DFT results

[r2SCAN+U] K3Ti2F9 [P321]: density = 2.91 g/cm³, energy above competing phases = 54 meV/atom
[r²SCAN] TiCu4Be [R3m]: shear modulus = 88 GPa, Young's modulus = 223 GPa
[GGA-PBEsol] ThRu2B2 [Fddd]: density = 10.41 g/cm³, states at Fermi level = 0.30 per eV per atom
[r²SCAN] GdRuBeB3 [Cmmm]: density = 7.59 g/cm³, cohesive energy = 5.93 eV/atom, states at Fermi level = 0.30 per eV per atom
[GGA-PBEsol] TiZr2Ta5Si4 [Cmm2]: formation energy = -0.7 eV per atom
[r2SCAN+D3] Ba2IrH2 [I4/mmm]: density = 6.17 g/cm³, states at Fermi level = 0.34 per eV per atom
[GGA-PBEsol] RbO3Cl [R3m]: lowest optical phonon at the zone centre (negative if imaginary) = 74.26 cm⁻¹
[r2SCAN+U, at the ground state's structure] Rb6Ba3P4S16 [P-42m], site: Ba1: estimated depth of Eu²⁺'s 5d level below the conduction band = 0.69 eV
[r²SCAN] BaCaMgGe2 [Amm2]: magnetic moment = 0.0 μB per atom
[r2SCAN+rVV10] Sb2AsBr2 [C2/m]: volume = 32 Å³ per atom
[r2SCAN+rVV10] Cs2HgO2 [I4/mmm]: magnetic moment = 0.0 μB per atom
[PBEsol with the coupling to phonons] Li2Mg3As3 [I-4m2]: Sommerfeld coefficient γ = 14.93 mJ/(mol K²)